When TiTaNb₂ in F4̄3m is calculated with PBEsol, the formation energy from the elements is 0.04 eV/atom.

When KCd(NO₂)₃ in R3 is calculated with r²SCAN, the average ħω_LO is 26 meV.

We ran r2SCAN+rVV10 on Ba2CaWO6 in I4/m and found that its volumetric mass density is 6.73 g/cm^3, its energy above the lowest-energy combination of other phases is -71 meV atom⁻¹ and its E_coh per atom is 6.35 eV/atom.

When Nb₄Au in Fmmm is calculated with PET-OMAD-S (machine-learned potential), the formation energy from the elements is -0.06 eV/atom.

When YScAgIn in F4̄3m is calculated with r²SCAN, the PDOS(EF) of yttrium 4d orbitals per eV per atom of Y is 0.88, the PDOS(EF) of scandium 3d orbitals per eV per atom of Sc is 1.19, the PDOS(EF) of silver 4d orbitals per eV per atom of Ag is 0.063, the PDOS(EF) of indium 5s orbitals per eV per atom of In is 0.006 and the PDOS(EF) of indium 5p orbitals per eV per atom of In is 0.11.

When ordered Hf₀.₂₅Ti₀.₇₅S₂ in R3̄m is calculated with LDA (remark: doubtful: the cell and its end members may not have kept one structure), the energy of mixing ΔE_mix (reference states: TiS₂ and HfS₂, both in space group Fd3̄m) is 9.591 meV atom⁻¹.

We ran r²SCAN on Rb₂Zn₃(P₂O₇)₂ in P2₁ and found that its minimum P–O interatomic distance is 1.51 angstrom, its minimum Zn–O interatomic distance is 1.92 angstrom and its minimum Rb–O interatomic distance is 2.87 angstrom.

When the point defect Ti_Zn in cubic zinc(II) selenide is calculated with DD-RSH-CAM, the double donor level (+1/+2) below Ec is 2.92 eV.

When the point defect V_I in bismuth telluride iodide in P2₁/m (in equilibrium with the phases into which the crystal would decompose) is calculated with r2SCAN+rVV10 with HSE06 band edges, the formation energy E_f of the defect with charge +1 for a Fermi level at the top of the valence band is 0.02 eV.

We ran r2SCAN+rVV10 on PbSn₂Se₃ in P3̄m1 and found that its optical absorption per unit volume of a small spherical particle in water between 400 and 700 nm is 7.5 μm²/μm³ and its optical absorption per unit volume of a small spherical particle in water between 700 and 1350 nm is 1.8 μm²/μm³.

We ran HSE06 on LiNb₂O₄ in Pnnm and found that its magnitude of the largest Nb magnetic moment within atomic spheres is 0.17 μ_B.

When Mg₃Ni₃Fe₂O₉ in P31m is calculated with r2SCAN+U, the site magnetic moment (max.) is 4.00 μ_B, the Js is 0.28 T and the min(E_non-FM) − EFM is -58 meV per magnetic atom.

When Be₉C₃N₂ in Pnnm is calculated with r²SCAN, the total magnetic moment per atom is 0.00 μB per atom.

When CsNa₂P in Pmmn is calculated with r2SCAN+rVV10 shifted to the HSE06 gap, the refractive index along the a axis at 589 nm is 2.79, the refractive index at 589 nm for light polarized along b is 2.80 and the index of refraction for c-polarized light (589 nm) is 3.25.

When MgZn₄Co₆O₁₆ in Cm is calculated with r2SCAN+U, the formation energy relative to the convex hull is 132 meV atom⁻¹ and the volumetric mass density is 5.56 g/cm^3.

When LiY₄AgO₈ in Cmmm is calculated with HSE06, the calculated bandgap is 2.65 eV.

When Be₂Si₂AsP₃ in C2 is calculated with PBEsol (remark: doubtful), the one-third of the trace of the high-frequency dielectric tensor is 10.05 and the zero-frequency electronic refractive index (directional average) is 3.170.

When HfRuGa in P6̄2m is calculated with r²SCAN, the D(EF) is 0.68 per eV per atom.

We ran r²SCAN on Al₅P₃S₃ in Pmm2 and found that its calculated volume deformation potential of the minimum direct band gap is 2.64 eV and its bulk modulus −V(∂P/∂V) is 59.5 GPa.

We ran r²SCAN on Li₃PTeSe₃ in Cm (+1.5% biaxial strain in the (100) plane) and found that its cell parameter a is 8.620 angstrom, its b is 8.731 angstrom, its lattice parameter c is 6.833 angstrom, its volumetric mass density is 3.447 g/cm^3, its mean nearest-neighbor separation is 2.381 angstrom and its shortest Te–neighbor distance in the first coordination shell is 2.462 angstrom.

We ran r²SCAN on PbGa₂O₄ in Ama2 and found that its G is 34 GPa and its E-modulus is 87 GPa.

We ran r2SCAN shifted to the HSE06 gap on Rb2(H3PO4)(SeO4) in Pc and found that its principal refractive index at 589 nm (axis inclined 19° to c) is 1.53, its 589 nm refractive index along an indicatrix axis inclined at 57° to a is 1.56 and its refractive index at 589 nm for light polarized along b is 1.57.

When KMo₃Te₃ in P6₃/m is calculated with r2SCAN+rVV10, the K 3p electron count per atom (filled states) is 6.0, the centroid of the occupied K 3p PDOS (EF = 0) is -15.17 eV, the Mo 4d electron count per atom (filled states) is 5.2, the centroid of the occupied Mo 4d PDOS (EF = 0) is -3.17 eV, the Te 5s electron count per atom (filled states) is 1.8 and the centroid of the occupied Te 5s PDOS (EF = 0) is -12.06 eV.

We ran PET-OMat-S (machine-learned potential) on Cu₂In₂Te₃S in C2 and found that its Hill-averaged shear modulus GH is 19.53 GPa, its modulus of elasticity (Hill average) is 51.46 GPa, its highest Γ-point phonon frequency of the simulation cell is 264.8 cm-1, its energy of mixing ΔE_mix (reference states: CuInS₂ and CuInTe₂, both in space group I4̄2d) is 17.46 meV atom⁻¹, its ν (Hill average) is 0.317 and its speed of sound (longitudinal, polycrystalline) is 3.607 km s⁻¹.